When MnRuAs2 (Pmn21) is calculated with r2SCAN, the ⟨V_Bader⟩(Mn) is 10.7 Å3, the ⟨V_Bader⟩(Ru) is 16.0 Å3 and the ⟨V_Bader⟩(As) is 18.1 Å3.

When CuAgS4 (P2/c) is calculated with r2SCAN, the ⟨V_Bader⟩(Ag) is 19.3 Å3, the ⟨V_Bader⟩(Cu) is 12.6 Å3 and the ⟨V_Bader⟩(S) is 21.1 Å3.

We ran r2SCAN on Sn12Cu4Sr (Im-3) and found that its ⟨V_Bader⟩(Sr) is 20.6 Å3, its ⟨V_Bader⟩(Cu) is 16.5 Å3 and its ⟨V_Bader⟩(Sn) is 27.1 Å3.

We ran r2SCAN on InMn3C (Pm-3m) and found that its ⟨V_Bader⟩(Mn) is 11.9 Å3, its ⟨V_Bader⟩(In) is 21.2 Å3 and its ⟨V_Bader⟩(C) is 11.3 Å3.